DFT results

crystal & symmetry & system & method & remark & result \\
\hline
YCu2O4 & C2/c & chlorine atom occupying an oxygen lattice site, 1/16 substitution & r²SCAN & - & density of states within about 0.4 eV of the Fermi energy 0.189 states/eV per atom; spin polarisation near the Fermi level 85.48 %; net spin magnetisation per cell 5 μB; maximum site-projected spin moment 0.564 μB \\
ZnO & - & - & r²SCAN & - & sum of the elastic compliance constants s11 and s12 at 0 K 4.52 1/TPa; elastic compliance S13 at 0 K -2.27 1/TPa; elastic compliance S33 at 0 K 6.90 1/TPa \\
Sc3Ti5SbO16 & C2/m & - & r²SCAN & - & D_calc 3.98 g/cm3; energy above the convex hull of competing phases 52 meV/atom; atomisation energy per atom 6.58 eV/atom; D(EF) 0.06 per eV per atom \\
Cs2ZnF4 & I4/mmm & - & r²SCAN & - & atomic volume 19 Å3/atom \\
C11H18O4 & P-1 & - & r²SCAN+rVV10 & - & shortest C–H distance 1.09 Å; shortest C–O distance 1.21 Å \\
Pd6AlSn2 & P-62m & - & r²SCAN & - & Vzz(Al) -0.09 ×10²¹ V/m²; quadrupole asymmetry parameter for aluminum 0.00; magnitude of CQ(Al) 0.327 MHz; highest-frequency Al NQR line 0.098 MHz; Vzz(Sn) 12.7 ×10²¹ V/m²; quadrupole asymmetry parameter for tin 0.00 \\
In2GaNSb2 & P-4m2 & - & LDA & doubtful: it includes the strain energy of another functional's geometry & formation enthalpy 0.1 eV/atom \\
CaAg4Al2 & I4/mmm & - & r²SCAN & - & plasma energy 5.68 eV; root mean square (RMS) electron velocity on the Fermi surface 9.10 ×10⁵ m/s; product of resistivity and mean free path 14.3 ×10⁻¹⁶ Ω m²; lowest Drude plasma frequency 5.03 eV; max. plasma freq. 5.97 eV; product of bulk resistivity and mean free path (ρ0λ) along the optimal axis 12.8 ×10⁻¹⁶ Ω m² \\
PtTeS/GaSe heterobilayer & - & - & HSE06 with r²SCAN's spin-orbit shift & - & calculated band gap Eg of GaSe 2.983 eV; calculated band gap Eg of PtTeS 1.230 eV \\
Ag2AsPSe4 & P1 & - & r²SCAN + SOC & - & ni at 900 K 1.4e+16 per cm³ \\
Ti4MnRh5 & P4/mmm & - & r²SCAN + SOC & - & MCA constant -0.61 MJ/m³; E_MAE -0.56 meV per magnetic atom; spin contribution to the magnetization 0.40 T \\
Rb2Cd2PdCl8 & C2/m & - & r²SCAN+rVV10 & - & electron band mass 3.30 m0 \\